Simulation summary

Zn4Te3Se (P-43m) / r2SCAN and r2SCAN+rVV10 (remark: signs depend on the cell's orientation) / Pockels tensor component r41 (electronic part) 3.09 pm/V
Ti4MnCo3 (P4/mmm, #123) / r²SCAN / logarithmic volume derivative of the magnetic moment 3.03 / B 168 GPa
Ca2Cu7Zn3 (P2/m, #10) / r²SCAN / real dielectric function ε_1(633 nm) -15 / imaginary part of the dielectric function at 633 nm 6.3
a-Sn27.6Ga6.9O65.5 / r2SCAN with HSE06's shift (remark: a learned potential made the glass) / optical constant n at 633 nm 2.057
Ra3ThTe7 (Imm2, #44) / r2SCAN+rVV10 / avg. Bader charge (Ra) 1.44 e / avg. Bader charge (Th) 2.04 e / avg. Bader charge (Te) -0.91 e
LaHfPt2Al (I-4m2) / r²SCAN / bare Drude plasma energy 3.42 eV / smallest principal Drude plasma energy ħω_p 1.98 eV / lowest plasmon excitation energy 14.00 eV / localized surface plasmon resonance quality factor −ε_1/ε_2 at 633 nm 0.34 / solar absorptivity of the opaque material 44 % / luminous transmittance of a 10 nm thick film 32 %
LiLuOS (P4/nmm) / r²SCAN / volume 15.0 Å³ per atom
NbMn4Cd (F-43m, #216) / r²SCAN / density of states within about 0.2 eV of the Fermi energy 0.491 states/eV per atom / spin polarization near E_F 11.02 % / highest spin magnetic moment among all atomic sites 3.772 Bohr magnetons